| compound | symmetry | system | method | remark | result |
|---|---|---|---|---|---|
| Sr(NO₃)₂ | Pa-3 | oxygen vacancy defect (Vac_O) | r2SCAN with HSE06 band edges | - | zero phonon line (electron capture at charge +1) 4.47 eV; relaxation energy (electron capture at charge +1) 1.60 eV; mean phonon energy (electron capture at charge +1) 117 meV; classical barrier to nonradiative capture (electron capture at charge +1) 1.29 eV; emission peak if radiative (electron capture at charge +1) 2.87 eV; emission width at 300 K (electron capture at charge +1) 1.03 eV |
| chalcopyrite-type ZnGeP₂ | - | phosphorus vacancy defect (Vac_P) | r2SCAN with HSE06 band edges | further charges may be stable | zero phonon line (electron capture at charge 0) 0.99 eV; relaxation energy (electron capture at charge 0) 0.25 eV; mean phonon energy (electron capture at charge 0) 27 meV; lower bound on the Huang Rhys factor (electron capture at charge 0) 9.4; classical barrier to nonradiative capture (electron capture at charge 0) 0.55 eV; emission peak if radiative (electron capture at charge 0) 0.74 eV |
| B-type Sc2O3 | C2/m | N on O's site, site 2a at 0 0 0 | r2SCAN with HSE06 band edges | further charges may be stable | zero phonon line (electron capture at charge 0) 3.58 eV |
| β-LiAsSe₂ | - | arsenic vacancy defect (Vac_As) | r2SCAN with HSE06 band edges | - | zero phonon line (hole capture at charge 0) 0.80 eV; relaxation energy (hole capture at charge 0) 0.36 eV; mean phonon energy (hole capture at charge 0) 14 meV; lower bound on the Huang Rhys factor (hole capture at charge 0) 25.3; classical barrier to nonradiative capture (hole capture at charge 0) 0.14 eV; emission peak if radiative (hole capture at charge 0) 0.45 eV |
| ZnMoTeO6 | P21212 | Ho on Te's site | r2SCAN+rVV10 with HSE06 band edges | - | zero phonon line (electron capture at charge 0) 2.77 eV; relaxation energy (electron capture at charge 0) 1.13 eV; mean phonon energy (electron capture at charge 0) 37 meV; lower bound on the Huang Rhys factor (electron capture at charge 0) 30.3; classical barrier to nonradiative capture (electron capture at charge 0) 0.59 eV; emission peak if radiative (electron capture at charge 0) 1.64 eV |
| rutile (TiO₂) | - | gold at the titanium position (Au_Ti) | r2SCAN with HSE06 band edges | further charges may be stable | zero phonon line (electron capture at charge +1) 1.72 eV; relaxation energy (electron capture at charge +1) 0.78 eV; mean phonon energy (electron capture at charge +1) 77 meV; lower bound on the Huang Rhys factor (electron capture at charge +1) 10.1; classical barrier to nonradiative capture (electron capture at charge +1) 0.28 eV; emission peak if radiative (electron capture at charge +1) 0.93 eV |
| BiSnSbO6 | P312 | Ni on Sn's site | r2SCAN with HSE06 band edges | further charges may be stable | zero phonon line (electron capture at charge -1) 2.07 eV; relaxation energy (electron capture at charge -1) 1.03 eV; mean phonon energy (electron capture at charge -1) 61 meV; lower bound on the Huang Rhys factor (electron capture at charge -1) 16.9; classical barrier to nonradiative capture (electron capture at charge -1) 0.26 eV; emission peak if radiative (electron capture at charge -1) 1.04 eV |
| MgBeSn₂P₄ | I-4 | magnesium vacancy defect (Vac_Mg) | r2SCAN with HSE06 band edges | further charges may be stable | zero phonon line (hole capture at charge -2) 0.94 eV; relaxation energy (hole capture at charge -2) 0.12 eV; mean phonon energy (hole capture at charge -2) 29 meV; lower bound on the Huang Rhys factor (hole capture at charge -2) 4.3; classical barrier to nonradiative capture (hole capture at charge -2) 1.37 eV; emission peak if radiative (hole capture at charge -2) 0.82 eV |
| CsYCdSe₃ | Cmcm | magnesium at the yttrium position (Mg_Y) | r2SCAN+rVV10 with HSE06 band edges | - | zero phonon line (electron capture at charge 0) 2.30 eV; relaxation energy (electron capture at charge 0) 0.97 eV; mean phonon energy (electron capture at charge 0) 18 meV; lower bound on the Huang Rhys factor (electron capture at charge 0) 54.4; classical barrier to nonradiative capture (electron capture at charge 0) 0.46 eV; emission peak if radiative (electron capture at charge 0) 1.33 eV |
| tetragonal PbTeO₃ | - | nitrogen at the oxygen position (N_O), site 4a at 0.06 0.88 0.95 | r2SCAN with HSE06 band edges | - | zero phonon line (electron capture at charge 0) 2.47 eV; relaxation energy (electron capture at charge 0) 1.11 eV; mean phonon energy (electron capture at charge 0) 36 meV; lower bound on the Huang Rhys factor (electron capture at charge 0) 30.7; classical barrier to nonradiative capture (electron capture at charge 0) 0.42 eV; emission peak if radiative (electron capture at charge 0) 1.36 eV |
| hexagonal Ga₂S₃ | P6₁ | gallium vacancy defect (Vac_Ga), site 6a at 0.01 0.33 0 | r2SCAN with HSE06 band edges | further charges may be stable | zero phonon line (hole capture at charge -2) 1.78 eV; relaxation energy (hole capture at charge -2) 1.27 eV; mean phonon energy (hole capture at charge -2) 10 meV; lower bound on the Huang Rhys factor (hole capture at charge -2) 125.7; classical barrier to nonradiative capture (hole capture at charge -2) 0.05 eV |
| Cu₂WO₄ | P-1 | zinc at the copper position (Zn_Cu), site 2i at 0.22 0.7 0.4 | r2SCAN with HSE06 band edges | - | zero phonon line (hole capture at charge 0) 1.58 eV; relaxation energy (hole capture at charge 0) 0.25 eV; mean phonon energy (hole capture at charge 0) 60 meV; classical barrier to nonradiative capture (hole capture at charge 0) 1.80 eV; emission peak if radiative (hole capture at charge 0) 1.33 eV; emission width at 300 K (hole capture at charge 0) 0.32 eV |